Calculated properties

Task: estimate the r2SCAN result for Sr2ZnHgO4 (space group P2/m).
Answer: cell volume V 157.7 Å³ and number of formula units Z 1